Simulation summary

Task: estimate the r²SCAN result for Ni4MgSb in C2/m.
Answer: lowest optical phonon frequency at Γ (imaginary shown as negative) -38.95 1/cm

Q: What does GGA-PBEsol give for ScAgZnAl in F-43m (+3% biaxial strain in the (001) plane)?
A: The lowest optical phonon frequency at Γ (imaginary shown as negative) is 116.2 1/cm.